Calculated properties

r2SCAN predicts that monoclinic AlVO4 (C2/m, #12) has a rms displacement along one axis at 0 K (Al) of 0.043 Å, a rms displacement along one axis at 0 K (V) of 0.035 Å and a rms displacement along one axis at 0 K (O) of 0.055 Å.

r2SCAN+rVV10 and r2SCAN predicts that I-Cu2WSe4 has a strongest Raman line of 271 cm-1, a strongest Raman line percent of area of 51, a strongest Raman line efficiency of 5700 ×10⁻⁹ per cm per sr, a total Raman efficiency of 11000 ×10⁻⁹ per cm per sr and a mean electronic permittivity of 7.29.